First-principles data

Formula	Space group	System	Method	Result
Y2Co2Cu	Immm	-	DFT-r2SCAN	E_above_hull 64 meV atom⁻¹; E_coh per atom 4.43 eV/atom; electronic DOS g(E_F) 0.52 per eV per atom; γ_bare 6.10 mJ/(mol K²); density ρ 6.62 g/cm3
La₈FeCu₂	No. 12	-	DFT-r2SCAN	E_above_hull 116 meV atom⁻¹; E_coh per atom 3.94 eV/atom; electronic DOS g(E_F) 0.92 per eV per atom; γ_bare 23.8 mJ/(mol K²); density ρ 6.25 g/cm3
PdNi₂Al	No. 123	-1.5% uniaxial strain along [001]	PBEsol+DMFT	electronic specific-heat coefficient γ 21.756 mJ/(mol K²)
BaY₂GeN₄	No. 63	-	DFT-r2SCAN	vibrational entropy at 50 K 12.0 J/(mol K); vibrational entropy at 100 K 47.2 J/(mol K); vibrational entropy at 200 K 120.8 J/(mol K); vibrational entropy at 298 K 180.0 J/(mol K); vibrational entropy at 600 K 304.0 J/(mol K); vibrational entropy at 1000 K 402.4 J/(mol K)